First-principles data

Q: What does r²SCAN give for Pb2ZrHfO6 (space group Fm-3m, cubic)?
A: The unit cell volume (40 atoms) is 570.0 Å³.

Task: estimate the rVV10 result for PbBrI (space group P21/m, monoclinic).
Answer: unit cell volume 239.6 Å³ and number of formula units Z 2